Simulation summary

[r²SCAN] Mg2Au3Ag4(100) (C2/m), 8.7 Å thick layer: density of states within about 0.2 eV of the Fermi level = 0.293 states/eV per atom
[r²SCAN] ZrNbZn6 (P4/mmm): density of states within about 0.2 eV of the Fermi level = 0.481 states/eV per atom
[HSE] Sn7Ge (Cm): density of states within about 0.2 eV of the Fermi level = 0.031 states/eV per atom
[HSE] La2ZnGa2 (C2/m): density of states within about 0.2 eV of the Fermi level = 0.409 states/eV per atom
[GGA-PBEsol] NbTiSi (P-62m): density of states within about 0.2 eV of the Fermi level = 0.827 states/eV per atom, shear modulus (Hill average) = 94.21 GPa, Young's modulus (Hill average) = 240.8 GPa, elastic constant C11 = 303.2 GPa, elastic constant C12 = 117.3 GPa, elastic constant C13 = 131.4 GPa
[WC] LiZrCu4 (F-43m): density of states within about 0.2 eV of the Fermi level = 0.594 states/eV per atom
[r²SCAN] TiCo5 (Cm), -0.75% biaxial strain in the (010) plane (remark: doubtful): density of states within about 0.2 eV of the Fermi level = 0.899 states/eV per atom, spin polarisation near the Fermi level = -46.10 %, largest spin moment on one atom = 1.634 μB
[HISS] CoNiCuSn2 (P3m1): density of states within about 0.2 eV of the Fermi level = 0.345 states/eV per atom
[r²SCAN] ZrMo2CN2 (I4mm), on the lattice of ZrNb2CN2: density of states within about 0.2 eV of the Fermi level = 0.441 states/eV per atom, Drude plasma energy (mean over directions) = 5.298 eV, Drude plasma energy (in the basal plane) = 6.452 eV, Drude plasma energy (along c) = 0.975 eV, resistivity times mean free path, ρλ (mean over directions) = 10.48 10⁻¹⁶ Ω m², resistivity times mean free path, ρλ (in the basal plane) = 7.098 10⁻¹⁶ Ω m²
[LDA+U] GdFe2Si2 (I4/mmm): density of states within about 0.2 eV of the Fermi level = 0.855 states/eV per atom, spin polarisation near the Fermi level = 3.29 %, largest spin moment on one atom = 6.920 μB
[r2SCAN+SOC] TaWSi4(110) (P4/mmm), 6.8 Å thick layer: density of states within about 0.2 eV of the Fermi level = 0.644 states/eV per atom
[GGA-PBEsol] W3MoRh2 (Fmm2): density of states within about 0.2 eV of the Fermi level = 0.967 states/eV per atom, shear modulus (Hill average) = 93.85 GPa, Young's modulus (Hill average) = 254.8 GPa, Drude plasma energy (mean over directions) = 4.246 eV, resistivity times mean free path, ρλ (mean over directions) = 9.210 10⁻¹⁶ Ω m², Poisson's ratio (Hill average) = 0.357